DFT results

When Hg2CdS3 [Cmc21] is calculated with r2SCAN+rVV10, the magnetic moment per formula unit is 0.00 μB.
We ran r²SCAN on PtTa11N12 [R32] and found that its net moment per formula unit is 0.00 μB.
When Hf3Sn [P63/mmc] is calculated with r²SCAN, the magnetic moment is 0.00 μB per formula unit.
When ScW2Ge [C2/m] is calculated with r²SCAN, the magnetic moment per formula unit is 0.00 μB.
When PuCo2Si2 [Fmmm] is calculated with r²SCAN, the total spin moment is 0.08 μB/formula unit.
We ran r2SCAN0 on Y3Au3Sb4 [I-43d] and found that its total spin moment per formula unit is 0.00 μB.
When SrIr2Ge2 [I4/mmm] is calculated with LDA, the magnetic moment is 0.00 μB/formula unit.
We ran r2SCAN+U on CaNiMoO4(O2) [Pc] and found that its magnetic moment per formula unit is 0.00 μB.